{"compound": "orthorhombic cesium gadolinium manganese selenide CsGdMnSe3", "space_group": "Cmcm", "method": "r2SCAN+rVV10", "phonon free energy Fph(50 K) [meV atom⁻¹]": 21, "phonon free energy Fph(100 K) [meV atom⁻¹]": 15, "phonon free energy Fph(200 K) [meV atom⁻¹]": -12, "phonon free energy Fph(298 K) [meV atom⁻¹]": -51, "phonon free energy Fph(600 K) [meV atom⁻¹]": -213, "phonon free energy Fph(1000 K) [meV atom⁻¹]": -488}
{"compound": "orthorhombic CrAsTe", "space_group": "Pca21", "method": "DFT (r2SCAN)", "phonon free energy Fph(50 K) [meV atom⁻¹]": 31, "phonon free energy Fph(100 K) [meV atom⁻¹]": 27, "phonon free energy Fph(200 K) [meV atom⁻¹]": 9, "phonon free energy Fph(298 K) [meV atom⁻¹]": -21, "phonon free energy Fph(600 K) [meV atom⁻¹]": -154, "phonon free energy Fph(1000 K) [meV atom⁻¹]": -389}